Computed values

crystal  symmetry  system  functional  result
triclinic Lu4Hf3O12  #2  at 300 K  r²SCAN  cubic forces at classical thermal displacements percent of harmonic 14; four phonon percent of heat carrying phonons scattering 5; tunnelling percent of conductivity 8
NaErSe2  R-3m  at 600 K  r²SCAN  cubic forces at classical thermal displacements percent of harmonic 29; four phonon percent of heat carrying phonons scattering 19; tunnelling percent of conductivity 9
cubic Dy2CdTe4  #227  at 300 K  r2SCAN+rVV10  cubic forces at classical thermal displacements percent of harmonic 22; four phonon percent of heat carrying phonons scattering 13; tunnelling percent of conductivity 6
rhombohedral MgCrF6  #148  at 300 K  r2SCAN+U  cubic forces at classical thermal displacements percent of harmonic 18; four phonon percent of heat carrying phonons scattering 13; tunnelling percent of conductivity 7
double perovskite Sr2ScTaO6  #14  at 600 K  r²SCAN  cubic forces at classical thermal displacements percent of harmonic 20; four phonon percent of heat carrying phonons scattering 19; tunnelling percent of conductivity 38
monoclinic ordered Ba0.25Sr0.25Ca0.5Te  #10  at 600 K  r2SCAN+rVV10  cubic forces at classical thermal displacements percent of harmonic 28; four phonon percent of heat carrying phonons scattering 16; tunnelling percent of conductivity 7
monoclinic BaSr5O6  #12  at 300 K  r²SCAN  cubic forces at classical thermal displacements percent of harmonic 16; four phonon percent of heat carrying phonons scattering 8
tetragonal Fe5SiB2  #140  at 600 K  r²SCAN  cubic forces at classical thermal displacements percent of harmonic 19; four phonon percent of heat carrying phonons scattering 9; tunnelling percent of conductivity 5